Simulation summary

Compound & Space group & Theory & Result \\
\hline
Na2V2O5F2 & C2/c & PBE+U & volume of the unit cell (44 atoms) 826.3 Å³; volume per atom 18.78 Å³ \\
CsRb$_{2}$Ag$_{3}$As$_{2}$ & R$\bar{3}$m & PET-OMat-S (machine-learned potential) & volume of the unit cell (hexagonal axes, Z = 3) 781.3 Å³; volume per atom 32.55 Å³ \\